[r²SCAN+rVV10, at 300 K with vibrations] CdIn₂Sb₄Sn (space group I4̄2m): V(300 K) from r2SCAN with phonon contributions = 34.73 A^3/atom
[r²SCAN, at 300 K with vibrations] Fe₃Ni₂ (space group I4/mmm): V(300 K) from r2SCAN with phonon contributions = 11.49 A^3/atom